Computed values

Crystal; Symmetry; Case; Method; Remark; Result
Mg2In2SeS4; P-3m1; -; HSE06; -; "theoretical direct gap Eg^dir 1.34 eV; theoretical band gap in the presence of spin-orbit coupling 1.20 eV; theoretical lowest direct bandgap including spin-orbit interaction 1.20 eV"
LaPd2Sr; Amm2; -; r²SCAN; -; bulk resistivity times mean free path along the axis where the product is largest 21.9 ×10⁻¹⁶ Ω m²
BaIrO6Sc; P312; -; r²SCAN; -; size of the spin moment per iridium atom with spin-orbit interaction included 0.65 μB
ordered Mg2.5Zn0.5N2; Pmmn; 600 K; r²SCAN; -; "phonon thermal conductivity (κph) 3.6 W/(m·K); isotope-pure lattice thermal conductivity (LTC) 3.7 W/(m·K); lattice thermal conductivity at a grain size of 100 nm 2.9 W/(m·K); thermal diffusivity of the lattice 1.1 mm²/s; isochoric volumetric heat capacity 3.17 MJ/(m³ K); heat-capacity-weighted mean anharmonic linewidth relative to frequency (%) 5.3"
MoH2Br8; C2/m; -; r2SCAN+rVV10; -; electron effective mass m* 1.30 m₀
ordered CrAs0.5P0.5; Pmmn; -; r²SCAN; -; "C11 195 GPa; C12 82.5 GPa; C13 51.6 GPa; C22 172 GPa; C23 86.9 GPa; C33 152 GPa"
MgZrIr2; P4/mmm; -; r²SCAN; -; "average Bader volume of Mg 5.1 Å3; average Bader volume of Zr 11.7 Å3; average Bader volume of Ir 24.3 Å3"
Ti2Nb4Ge5; Ibam; -; r²SCAN; -; "interband contribution to ε2 at 0.5 eV 66; interband contribution to ε2 at 0.75 eV 48; interband contribution to ε2 at 1 eV 38; interband contribution to ε2 at 1.25 eV 27; interband contribution to ε2 at 1.5 eV 22; interband contribution to ε2 at 2 eV 20"
amorphous ZnSnO3; -; Mg on Zn's site, mean over sites; r²SCAN; "the same calculation in HSE06 failed its lab check; a learned potential made the glass"; E(0/1+) - E_VBM -0.05 eV
BaCa2FH5; P321; -; r²SCAN; -; volume 14.5 A^3/atom
Pd7ZnSb2As2; I4/mmm; -; r²SCAN; -; "volume-normalized absorption cross section of a small nanosphere in water (400–700 nm) 17 μm²/μm³; volume-normalized absorption cross section of a small nanosphere in water (700–1350 nm) 3.6 μm²/μm³"
Br6FrRe; C2/c; -; r2SCAN+rVV10; -; "bulk resistivity times mean free path along the axis where the product is largest 298 ×10⁻¹⁶ Ω m²; degree of transport spin polarisation 100 %"
ordered Sc0.125In0.875N; P3m1; -; r2SCAN+rVV10; -; magnetic moment 0.00 μB per atom
Cu2GeO4; C2/c; substitutional Pb impurity at the Ge site, 1 in every 4 substituted; BEEF-vdW; -; "total magnetic moment per cell 0.001 μB; highest spin magnetic moment among all atomic sites 0.563 μB"
W4MoN5; P-6m2; -0.5% biaxial strain in the (11-20) plane; r²SCAN; -; "DOS within ~0.2 eV of EF 0.519 states/eV per atom; elastic strain energy 1.416 meV/atom; mean in-plane stress (negative in compression) -4.139 GPa"
AlPd3Zn2Zr3; Amm2; -; r²SCAN; -; "Drude plasma energy ħΩ_p 3.29 eV; Fermi-surface rms average of vF 3.42 ×10⁵ m/s; ρλ 16.8 ×10⁻¹⁶ Ω m²; lowest plasma frequency ωp 1.93 eV; highest plasma frequency ωp in any direction 4.78 eV; resistivity scaling figure of merit ρλ for the best axis 8.72 ×10⁻¹⁶ Ω m²"